DFT results

sulvanite-type Cu3NbSe4 by PBEsol => unit cell volume (8 atoms) 178.4 Å³
AlBSb2 (Amm2) by r2SCAN+rVV10 => unit cell volume 542.2 Å³, number of atoms in the cell 24